Q: What does r²SCAN+rVV10 give for RbBaUSe4 (space group I4mm)?
A: The mean Bader basin volume (Rb) is 29.3 Å³, the mean Bader basin volume (Ba) is 31.2 Å³, the mean Bader basin volume (U) is 19.0 Å³ and the mean Bader basin volume (Se) is 40.2 Å³.

Q: What does rSCAN give for the (110) facet of Heusler GaMnCo2 (slab thickness = 8.0 Å)?
A: The net moment is 1.34 μB/atom.